At the DFT (r2SCAN) level, Ca$_{6}$Ni$_{2}$Ag (space group Immm) shows a Ni 3d electron count per atom (filled states) of 9.2, a mean energy of the filled nickel 3d states measured from the Fermi level of -1.47 eV, an Ag 4d electron count per atom (filled states) of 9.9 and a mean energy of the filled silver 4d states measured from the Fermi level of -4.77 eV.

According to r2SCAN+U+rVV10, Fr$_{2}$NaVCl$_{6}$ (space group Fm$\bar{3}$m) has a V 3d electron count per atom (filled states) of 3.3, a barycentre of the filled part of the V 3d band referenced to the valence band edge E$_{v}$ of -1.82 eV, a Cl 3p electron count per atom (filled states) of 5.6 and a barycentre of the filled part of the Cl 3p band referenced to the valence band edge E$_{v}$ of -2.04 eV.